DFT results

When Zr3Te4S2 (space group C2/m) (temperature: 300, mass of: S, mass: 127.6) is calculated with Boltzmann equation in r2SCAN+rVV10, with S's mass set to 127.6, the mean phonon Γ/ω at 300 K (r2SCAN BTE, atomic mass of one species altered) is 1.60 %, the relative coherence contribution to the lattice thermal conductivity at 300 K (BTE, r2SCAN, one element's mass changed) is 3.00 %, the Γ_4ph/Γ_total of heat-carrying phonons at 300 K (r2SCAN, BTE, mass of one element changed) is 6.0 % and the mean free path Λ50 at which the normalized cumulative κ_lat reaches 0.5 (r²SCAN BTE, one element's mass modified, T = 300 K) is 41.3 nm.